According to rev-vdW-DF2, HfTeS (P-3m1) has a sliding energy barrier of 1.71 meV/Å^2 and an energy barrier for interlayer sliding at the more resistant gap if two exist of 2.34 meV/Å^2.
At the r2SCAN+rVV10 level, MgCaSrAsP (Cmc2₁) (600 K) shows a percentage ratio of third-order to harmonic forces under classical thermal sampling of 23, a percentage share of four-phonon interactions in the scattering of heat-conducting phonons of 17 and a wave-like tunneling share of κ_L in percent of 12.
At the PBEsol level, Ga₃Ni₄Fe (P4/mmm) shows a volume of 11.6 Å³ per atom.
According to r²SCAN, CuKP₃O₉ (P1) has a ΔE_f of -2.15 eV atom⁻¹.
At the r²SCAN level, Zn₂La₂O₅ (Pnma) shows a ΔE_f of -2.72 eV atom⁻¹.
At the r2SCAN+rVV10 level, P6422 TaSi2(0001) on Fddd TiSi2(001) shows a work of separation of 5.01 J/m², a minimum interfacial distance of 2.51 angstrom and a CPD of 0.602 eV.
According to HSE06 + spin-orbit coupling, holes in Na2AgSb (Cmcm) has a max. power factor/τ (T = 300 K) of 22 ×10¹⁰ W/(m K² s), a max. power factor/τ (T = 600 K) of 57 ×10¹⁰ W/(m K² s) and a max. power factor/τ (T = 900 K) of 86 ×10¹⁰ W/(m K² s).
According to r2SCAN+rVV10 with HSE06 band edges, ZnTe (110) covered by AlSb (110) has a VBO (AlSb − ZnTe) of 0.470 eV and a CBO (AlSb − ZnTe) of -0.00960 eV.